Calculated properties

crystal; symmetry; theory; result
Ba2V5O8(PO4)4; Cm; r2SCAN+U; "Ba 5p orbital occupancy per atom 5.9; occupied Ba 5p band center relative to the valence band maximum -11.59 eV; V 3d orbital occupancy per atom 2.9; occupied V 3d band center relative to the valence band maximum -4.66 eV; P 3p orbital occupancy per atom 1.0; occupied P 3p band center relative to the valence band maximum -6.71 eV"
V3Cu; No. 65; r²SCAN; "superconducting gap parameter Δ 0.66 meV; spread in the pairing gap Δ 55 %; superconducting London penetration depth 48 nm; SC coherence length (ξ) 78 nm; phonon-enhanced Sommerfeld coefficient 13 mJ/(K² mol of formula units); N(E_F) for both spins 0.87 per eV per atom"